DFT results

When Os5AlSi4 in P4/mmm is calculated with the RPA on formation and cohesion (on r2SCAN's orbitals), the cohesive energy E_coh from ACFDT-RPA is 6.78 eV atom⁻¹ and the E_f (RPA) is -0.328 eV atom⁻¹.

We ran the RPA on formation and cohesion (on r2SCAN's orbitals) on Ti3ZnN in Cmcm and found that its cohesive energy E_coh from ACFDT-RPA is 4.83 eV atom⁻¹.